Within r2SCAN+U, F3 Mn1 in I41/a is found to have a formation energy per atom of -2.8 eV atom⁻¹. In experiments on F3 Mn1 (C2/c), the formation enthalpy is -1071 kJ/mol (298.15 K).
Within r2SCAN, Bi1 Ca1 Rb1 in Pnma is found to have a formation energy per atom of -0.9 eV atom⁻¹.
Hf3 Pd4 in R-3 was studied in r2SCAN, where its formation energy per atom equals -0.7 eV atom⁻¹.
Within r2SCAN, As2 Pt4 Se3 Sn3 in R3 is found to have a formation energy per atom of -0.6 eV atom⁻¹.
Within r2SCAN, Hf3 Ta5 V16 in P-43m is found to have a formation energy per atom of 0.0 eV atom⁻¹.
Within r2SCAN, Fe2Co3NiGe2 in Pn-3m is found to have a formation energy per atom of -0.2 eV atom⁻¹.
Cs2KRhF6 in Fm-3m was studied in r2SCAN+rVV10, where its formation energy per atom equals -2.7 eV atom⁻¹.
Al1 Ba1 Ge1 H1 in P3m1 was studied in r2SCAN, where its formation energy per atom equals -0.6 eV atom⁻¹.
La1 Li1 Po2 in R-3m was studied in r2SCAN+rVV10, where its formation energy per atom equals -1.3 eV atom⁻¹.
Within r2SCAN, LaNiGeH in P4/nmm is found to have a formation energy per atom of -0.7 eV atom⁻¹.
Br4 Cr1 Cu1 in P2/m was studied in PET-OMat-S (machine-learned potential) (remark: doubtful: it includes the strain energy of another functional's geometry), where its formation energy per atom equals -0.7 eV atom⁻¹.
SmLu2Pd2 in R3 was studied in r2SCAN, where its formation energy per atom equals -0.7 eV atom⁻¹.
RbCaZrF7 in Cmcm was studied in r2SCAN, where its formation energy per atom equals -4.0 eV atom⁻¹.
TaTiAl2 in P4/mmm (1 + 1 superlattice) was studied in PBEsol, where its formation energy per atom equals -0.3 eV atom⁻¹.
Within r2SCAN, B1 H4 K1 in F-43m is found to have a formation energy per atom of -0.4 eV atom⁻¹. As measured, it has a formation enthalpy of -227 kJ/mol (cubic, 298 K).
Within PBE, Ge1 Pt1 Sr1 in P63/mmc is found to have a formation energy per atom of -0.8 eV atom⁻¹.
Al1 Hg2 P1 Se2 in Cc was studied in HSE06, where its formation energy per atom equals -0.5 eV atom⁻¹.
Within PET-OMat-S (machine-learned potential), MoGeSi in P4/nmm is found to have a formation energy per atom of -0.3 eV atom⁻¹.
Within r2SCAN, Hg2 Li1 in P6/mmm is found to have a formation energy per atom of -0.2 eV atom⁻¹. Experiment gives Hg2 Li1 (phase not stated) a formation enthalpy of -25 kcal/mol, or -0.361 eV/atom.
YFe2B2 in I4/mmm was studied in r2SCAN, where its formation energy per atom equals -0.3 eV atom⁻¹.
C2 Hf1 Mo1 W1 in R3m was studied in MACE-MPA-0 (machine-learned potential), where its formation energy per atom equals -0.2 eV atom⁻¹.
NdMg3 in Fm-3m was studied in PBE, where its formation energy per atom equals -0.1 eV atom⁻¹.
Mn1 O6 V2 in I4/mmm was studied in PBE+U, where its formation energy per atom equals -2.4 eV atom⁻¹. In experiments on Mn1 O6 V2 (C2/m), the formation enthalpy is -477.9 kcal/mol (powder, 298.15 K, from the elements, solution calorimetry).
Within PBE, Ba1 Cs2 I6 V1 in P31c is found to have a formation energy per atom of -1.3 eV atom⁻¹.
Be1 Li1 Sb1 in P63mc was studied in PBEsol, where its formation energy per atom equals -0.3 eV atom⁻¹.
C1 Ta1 W1 in P3m1 was studied in PBEsol, where its formation energy per atom equals -0.4 eV atom⁻¹.
CsCuNpTe3 in Cmcm was studied in r2SCAN+rVV10, where its formation energy per atom equals -1.0 eV atom⁻¹.
F6 Pb1 Ra1 in R-3 was studied in r2SCAN, where its formation energy per atom equals -2.9 eV atom⁻¹.
Within r2SCAN, Ag1 Cl5 Li4 in I4/m is found to have a formation energy per atom of -1.8 eV atom⁻¹.
Within r2SCAN, half-Heusler LiAlSi is found to have a formation energy per atom of -0.3 eV atom⁻¹.
Within PET-OMAD-S (machine-learned potential), Al3 N4 Sc1 in P3m1 is found to have a formation energy per atom of -1.5 eV atom⁻¹.
Within r2SCAN+rVV10, NbSeCl in P-3m1 is found to have a formation energy per atom of -1.3 eV atom⁻¹.